Calculated properties

crystal, space group, system, method, remark, result
tetragonal NiCu2, I4/mmm, "under uniaxial strain of -2.4% in the [110] direction, other dimensions fixed", r2SCAN meta-GGA, -, lowest optical phonon at the zone centre (negative if imaginary) 161.8 cm⁻¹
orthorhombic barium yttrium oxide (BaY2O4), Cmcm, -, r2SCAN meta-GGA, -, elastic constant (C44) 74.5 GPa; elastic constant (C55) 38.9 GPa; elastic constant (C66) 56.0 GPa
rhombohedral PdAu2Zn2, R-3m, 3 GPa, r2SCAN meta-GGA, -, lattice constant a 4.289 Å; lattice constant c 14.25 Å; density 13.84 g/cm³; mean distance to the nearest neighbour 2.610 Å; shortest distance from Au to its first shell of neighbours 2.602 Å; longest distance from Au to its first shell of neighbours 3.251 Å
orthorhombic manganese(III) metaphosphate (MnP3O9), P2_12_12_1, -, r2SCAN+U, -, distance to the next valence band of its spin 0.00 eV
trigonal MgZnTe2, P3m1, -, r2SCAN and r2SCAN+rVV10, -, highest polar longitudinal frequency 295 cm-1
tetragonal InAlSb2, P-4m2, calculated at 300 K, r2SCAN+rVV10, -, frequency below which heat is carried (50%) 35 cm-1; frequency below which heat is carried (90%) 77 cm-1
BaPtAs, P213, electrons, r2SCAN + SOC, "The undoped crystal's own electrons and holes change the coefficient by 10 μV/K or more up to 10²¹ per cm³ at 300 K, up to 10²¹ at 600 K and up to 10²¹ at 900 K, and the second set's often at heavier doping and lower temperature too. Those values, of which some even have their sign reversed, hang on the overlap, and on giving electrons and holes the same relaxation time. r2SCAN can close a real gap. HSE06 gives these bands no gap", Seebeck coefficient at 300 K (doping 1e+18 per cm³) 22 μV/K; Seebeck coefficient at 300 K (doping 1e+19 per cm³) 21 μV/K; Seebeck coefficient at 300 K (doping 1e+20 per cm³) 18 μV/K; Seebeck coefficient at 300 K (doping 1e+21 per cm³) -28 μV/K
cubic TiW7, Im-3m, -, r2SCAN meta-GGA, -, density 17.51 g/cm³; energy above competing phases 7 meV/atom; cohesive energy 7.62 eV/atom; states at Fermi level 0.31 per eV per atom
monoclinic RbNpSnTe3, P2_1/m, -, r2SCAN+rVV10 shifted to the HSE06 gap, -, calculated onset above band gap 0.46 eV; onset of direct absorption at 10 per μm 2.03 eV; direct absorption at 589 nm 12 per μm; efficiency of an ideal solar cell 0.5 μm thick by direct absorption 23.1 %
cryolite-type sodium hexafluorogallate(001) surface, -, -, r2SCAN meta-GGA, -, surface energy 0.57 J/m2
rhombohedral CoMnN2, R3m, -, r2SCAN meta-GGA, -, volume 10.2 Å³/atom
CuAlTeSe, Cc, electrons, r2SCAN + SOC, -, Seebeck coefficient at 600 K (doping 1e+18 per cm³) -345 μV/K; Seebeck coefficient at 600 K (doping 1e+19 per cm³) -168 μV/K; Seebeck coefficient at 600 K (doping 1e+20 per cm³) -113 μV/K
Rb2Hg2PdBr2Cl6, C2/m, -, r2SCAN+rVV10, -, mean Bader charge (Rb) 0.87 e; mean Bader charge (Hg) 0.82 e; mean Bader charge (Pd) 0.65 e; mean Bader charge (Br) -0.40 e; mean Bader charge (Cl) -0.54 e
tetragonal AlB2N3, I-4m2, 3 GPa, GGA-PBEsol, -, lowest optical phonon at the zone centre (negative if imaginary) 330.2 cm⁻¹; mean lattice thermal conductivity at 300 K 205.4 W/(m K); lattice thermal conductivity across the c axis at 300 K 237.1 W/(m K); mean lattice thermal conductivity at 300 K with a single isotope of each element 220.0 W/(m K)
tetragonal Sr4Mn3O8Cl2, I4/mmm, calculated at 300 K, r2SCAN+U+rVV10, -, median speed (heat carriers along the worst direction) 1.9 km/s; median lifetime (heat carriers along the worst direction) 11 ps
GaBi, I4/m, on the lattice of InBi, AM05, -, density of states within about 0.2 eV of the Fermi level 0.451 states/eV per atom